DFT results

Calculations on YInSn2 (P4/mmm, #123) with r²SCAN yield an absorption cross section per unit volume of a small sphere in water from 400 to 700 nm of 12 μm²/μm³ and an absorption cross section per unit volume of a small sphere in water from 700 to 1350 nm of 2.8 μm²/μm³.

With r²SCAN, we obtain for Cr4GaC2As (P-6m2, #187) an absorption cross section per unit volume of a small sphere in water from 400 to 700 nm of 12 μm²/μm³ and an absorption cross section per unit volume of a small sphere in water from 700 to 1350 nm of 3.7 μm²/μm³.

Calculations on Cu6Au5In (Cmmm, #65) with r²SCAN yield an absorption cross section per unit volume of a small sphere in water from 400 to 700 nm of 29 μm²/μm³ and an absorption cross section per unit volume of a small sphere in water from 700 to 1350 nm of 0.97 μm²/μm³.

With r²SCAN, we obtain for BaNi5Ga3 (Cmcm, #63) an absorption cross section per unit volume of a small sphere in water from 400 to 700 nm of 22 μm²/μm³ and an absorption cross section per unit volume of a small sphere in water from 700 to 1350 nm of 4.9 μm²/μm³.

With r²SCAN, we obtain for NbCoAl5 (P4/mmm) an absorption cross section per unit volume of a small sphere in water from 400 to 700 nm of 15 μm²/μm³ and an absorption cross section per unit volume of a small sphere in water from 700 to 1350 nm of 7.8 μm²/μm³.

Calculations on Au2AlBi (R-3m, #166) with r²SCAN yield an absorption cross section per unit volume of a small sphere in water from 400 to 700 nm of 11 μm²/μm³ and an absorption cross section per unit volume of a small sphere in water from 700 to 1350 nm of 3.3 μm²/μm³.

With r²SCAN, we obtain for Ir2SnSi2 (I4/mmm) an absorption cross section per unit volume of a small sphere in water from 400 to 700 nm of 17 μm²/μm³ and an absorption cross section per unit volume of a small sphere in water from 700 to 1350 nm of 5.3 μm²/μm³.

Calculations on WFeB4 (P-6m2, #187) with r²SCAN yield an absorption cross section per unit volume of a small sphere in water from 400 to 700 nm of 13 μm²/μm³ and an absorption cross section per unit volume of a small sphere in water from 700 to 1350 nm of 5.7 μm²/μm³.

Calculations on Zr5Pd (P4/mmm) with r²SCAN yield an absorption cross section per unit volume of a small sphere in water from 400 to 700 nm of 16 μm²/μm³ and an absorption cross section per unit volume of a small sphere in water from 700 to 1350 nm of 4.3 μm²/μm³.

Calculations on La2Rh3Au (R-3m) with r²SCAN yield an absorption cross section per unit volume of a small sphere in water from 400 to 700 nm of 13 μm²/μm³ and an absorption cross section per unit volume of a small sphere in water from 700 to 1350 nm of 3.4 μm²/μm³.

Calculations on Ti6Sn2As (P-62m, #189) with r²SCAN yield an absorption cross section per unit volume of a small sphere in water from 400 to 700 nm of 16 μm²/μm³ and an absorption cross section per unit volume of a small sphere in water from 700 to 1350 nm of 4.5 μm²/μm³.

Calculations on Ta2RuPt (C2/m, #12) with r²SCAN yield an absorption cross section per unit volume of a small sphere in water from 400 to 700 nm of 11 μm²/μm³ and an absorption cross section per unit volume of a small sphere in water from 700 to 1350 nm of 4.1 μm²/μm³.

With r²SCAN, we obtain for Hf3InCN (P-3m1, #164) an absorption cross section per unit volume of a small sphere in water from 400 to 700 nm of 16 μm²/μm³ and an absorption cross section per unit volume of a small sphere in water from 700 to 1350 nm of 5.1 μm²/μm³.

With r²SCAN, we obtain for BaAu4Zn2 (I4/mmm, #139) an absorption cross section per unit volume of a small sphere in water from 400 to 700 nm of 19 μm²/μm³ and an absorption cross section per unit volume of a small sphere in water from 700 to 1350 nm of 5.3 μm²/μm³.

Calculations on Ca19Ag8N7 (Fm-3m) with r²SCAN yield an absorption cross section per unit volume of a small sphere in water from 400 to 700 nm of 28 μm²/μm³ and an absorption cross section per unit volume of a small sphere in water from 700 to 1350 nm of 10 μm²/μm³.

Calculations on RuAg2Zn5 (I4/mmm, #139) with r²SCAN yield an absorption cross section per unit volume of a small sphere in water from 400 to 700 nm of 14 μm²/μm³ and an absorption cross section per unit volume of a small sphere in water from 700 to 1350 nm of 6.3 μm²/μm³.

With r²SCAN, we obtain for Ba2Pt4Sn3As (P-4m2, #115) an absorption cross section per unit volume of a small sphere in water from 400 to 700 nm of 28 μm²/μm³ and an absorption cross section per unit volume of a small sphere in water from 700 to 1350 nm of 5.2 μm²/μm³.

Calculations on Sc3CuGa3Ge2 (P-62m, #189) with r²SCAN yield an absorption cross section per unit volume of a small sphere in water from 400 to 700 nm of 12 μm²/μm³ and an absorption cross section per unit volume of a small sphere in water from 700 to 1350 nm of 3.9 μm²/μm³.

With r2SCAN+rVV10, we obtain for La8Ge3SbTe4 (R-3m, #166) an absorption cross section per unit volume of a small sphere in water from 400 to 700 nm of 12 μm²/μm³ and an absorption cross section per unit volume of a small sphere in water from 700 to 1350 nm of 5.7 μm²/μm³.

Calculations on TiTa2P (Cmcm, #63) with r²SCAN yield an absorption cross section per unit volume of a small sphere in water from 400 to 700 nm of 12 μm²/μm³ and an absorption cross section per unit volume of a small sphere in water from 700 to 1350 nm of 4.2 μm²/μm³.

With r²SCAN, we obtain for Ca2AgIn (Pmma, #51) an absorption cross section per unit volume of a small sphere in water from 400 to 700 nm of 32 μm²/μm³ and an absorption cross section per unit volume of a small sphere in water from 700 to 1350 nm of 5.8 μm²/μm³.

Calculations on Y3Au2Ga7 (Cmmm, #65) with r²SCAN yield an absorption cross section per unit volume of a small sphere in water from 400 to 700 nm of 16 μm²/μm³ and an absorption cross section per unit volume of a small sphere in water from 700 to 1350 nm of 4.7 μm²/μm³.

Calculations on InTi4N3 (P6_3/mmc, #194) with r²SCAN yield an absorption cross section per unit volume of a small sphere in water from 400 to 700 nm of 19 μm²/μm³ and an absorption cross section per unit volume of a small sphere in water from 700 to 1350 nm of 3.8 μm²/μm³.

Calculations on Sc3Zn2Al4 (C2/m, #12) with r²SCAN yield an absorption cross section per unit volume of a small sphere in water from 400 to 700 nm of 16 μm²/μm³ and an absorption cross section per unit volume of a small sphere in water from 700 to 1350 nm of 5.8 μm²/μm³.

Calculations on Hf3RhAu2Al3 (P-62m, #189) with r²SCAN yield an absorption cross section per unit volume of a small sphere in water from 400 to 700 nm of 14 μm²/μm³ and an absorption cross section per unit volume of a small sphere in water from 700 to 1350 nm of 5.1 μm²/μm³.

With r²SCAN, we obtain for HfNiGa (P-62m, #189) an absorption cross section per unit volume of a small sphere in water from 400 to 700 nm of 10 μm²/μm³ and an absorption cross section per unit volume of a small sphere in water from 700 to 1350 nm of 3.7 μm²/μm³.

With r²SCAN, we obtain for CaRh4B4 (P42/n) an absorption cross section per unit volume of a small sphere in water from 400 to 700 nm of 13 μm²/μm³ and an absorption cross section per unit volume of a small sphere in water from 700 to 1350 nm of 4.5 μm²/μm³.

Calculations on AlRhO2 (P6_3/mmc, #194) with r²SCAN yield an absorption cross section per unit volume of a small sphere in water from 400 to 700 nm of 31 μm²/μm³ and an absorption cross section per unit volume of a small sphere in water from 700 to 1350 nm of 1.5 μm²/μm³.

Calculations on MnCuZnGa (Pmmm, #47) with r²SCAN yield an absorption cross section per unit volume of a small sphere in water from 400 to 700 nm of 13 μm²/μm³ and an absorption cross section per unit volume of a small sphere in water from 700 to 1350 nm of 3.6 μm²/μm³.

With r²SCAN, we obtain for La4CuN (Pmmn, #59) an absorption cross section per unit volume of a small sphere in water from 400 to 700 nm of 28 μm²/μm³ and an absorption cross section per unit volume of a small sphere in water from 700 to 1350 nm of 7.3 μm²/μm³.

Calculations on YPdSn (Pnma) with r²SCAN yield an absorption cross section per unit volume of a small sphere in water from 400 to 700 nm of 18 μm²/μm³ and an absorption cross section per unit volume of a small sphere in water from 700 to 1350 nm of 7.7 μm²/μm³.

Calculations on Mg4Ir2SnGe (P-6m2, #187) with r²SCAN yield an absorption cross section per unit volume of a small sphere in water from 400 to 700 nm of 19 μm²/μm³ and an absorption cross section per unit volume of a small sphere in water from 700 to 1350 nm of 5.0 μm²/μm³.